{"formula": "Hf2GeSb3", "sg": "P-4m2", "xc": "hybrid DFT (HSE06)", "formation energy [eV/atom]": -0.54}